Simulation summary

Q: What does HSE06 give for Co3Tl2F8 (C2/m)?
A: The largest absolute integrated magnetization in any Co atomic sphere is 2.65 μB.

Q: What does HSE06 give for Fe3PaB4O12 (P1)?
A: The largest absolute integrated magnetization in any Fe atomic sphere is 4.08 μB.

Q: What does HSE06 give for Nb3HfS6 (P6_322)?
A: The largest absolute integrated magnetization in any Hf atomic sphere is 0.33 μB and the largest absolute integrated magnetization in any Nb atomic sphere is 0.11 μB.

Q: What does HSE06 give for RhK2Br2Cl4 (I4/mmm)?
A: The largest absolute integrated magnetization in any Rh atomic sphere is 0.66 μB.

Task: estimate the HSE06 result for Fe2SiO4 (Pnma).
Answer: largest absolute integrated magnetization in any Fe atomic sphere 3.49 μB
Experimentally, Fe2SiO4 (Pnma) has an ordered moment of 3.9 μB (olivine, for Fe, Fe II site, neutron diffraction).

Task: estimate the HSE06 result for Ca2LaCu2GaO7 (P1).
Answer: largest absolute integrated magnetization in any Cu atomic sphere 0.68 μB

Q: What does HSE06 give for MoTa2S6 (Cm)?
A: The largest absolute integrated magnetization in any Mo atomic sphere is 0.55 μB.

Q: What does HSE06 give for alluaudite-type KCu4As3O12?
A: The largest absolute integrated magnetization in any Cu atomic sphere is 0.79 μB.

Task: estimate the HSE06 result for InPdLa2O6 (P2_1/c).
Answer: largest absolute integrated magnetization in any Pd atomic sphere 0.57 μB and largest absolute integrated magnetization in any O atomic sphere 0.12 μB

Q: What does HSE06 give for RuFe3Sr4O12 (P4/mmm)?
A: The largest absolute integrated magnetization in any Fe atomic sphere is 3.93 μB and the largest absolute integrated magnetization in any Ru atomic sphere is 1.50 μB.

Task: estimate the HSE06 result for VHgBr2 (P2/c).
Answer: largest absolute integrated magnetization in any V atomic sphere 2.56 μB

Q: What does HSE06 give for Ga2MnI2Cl6 (C2/m)?
A: The largest absolute integrated magnetization in any Mn atomic sphere is 4.51 μB.

Q: What does HSE06 give for Cu3YO4 (Pm-3n)?
A: The largest absolute integrated magnetization in any Cu atomic sphere is 0.44 μB and the largest absolute integrated magnetization in any O atomic sphere is 0.21 μB.

Q: What does HSE06 give for AgMnPO4 (P-1)?
A: The largest absolute integrated magnetization in any Mn atomic sphere is 4.20 μB.

Q: What does HSE06 give for RuPdMnO6 (C2/c)?
A: The largest absolute integrated magnetization in any Mn atomic sphere is 3.34 μB, the largest absolute integrated magnetization in any Ru atomic sphere is 1.50 μB and the largest absolute integrated magnetization in any O atomic sphere is 0.17 μB.

Task: estimate the HSE06 result for CdMg2IO6 (R3).
Answer: largest absolute integrated magnetization in any O atomic sphere 0.21 μB

Q: What does HSE06 give for LaNiO3 (R-3c)?
A: The largest absolute integrated magnetization in any Ni atomic sphere is 1.32 μB.

Task: estimate the HSE06 result for IrInFeO6 (P-31c).
Answer: largest absolute integrated magnetization in any Fe atomic sphere 4.08 μB, largest absolute integrated magnetization in any Ir atomic sphere 1.15 μB and largest absolute integrated magnetization in any O atomic sphere 0.21 μB

Task: estimate the HSE06 result for Cu11Mg4O15 (Pm).
Answer: largest absolute integrated magnetization in any Cu atomic sphere 0.75 μB and largest absolute integrated magnetization in any O atomic sphere 0.13 μB

Q: What does HSE06 give for CoNaF6 (R-3m)?
A: The largest absolute integrated magnetization in any Co atomic sphere is 1.65 μB.

Q: What does HSE06 give for ScTe (P-6m2)?
A: The largest absolute integrated magnetization in any Sc atomic sphere is 0.48 μB.

Task: estimate the HSE06 result for Bi4FeAl7O18 (P2).
Answer: largest absolute integrated magnetization in any Fe atomic sphere 4.01 μB and largest absolute integrated magnetization in any O atomic sphere 0.11 μB

Task: estimate the HSE06 result for PaAlCoO6 (P312).
Answer: largest absolute integrated magnetization in any Co atomic sphere 1.00 μB

Task: estimate the HSE06 result for V2NpO6 (C2/m).
Answer: largest absolute integrated magnetization in any Np atomic sphere 2.64 μB and largest absolute integrated magnetization in any V atomic sphere 0.81 μB